Calculated properties

We ran r2SCAN+rVV10 on SnP2S6 (space group Fdd2) and found that its magnetic moment is 0.00 μB/formula unit.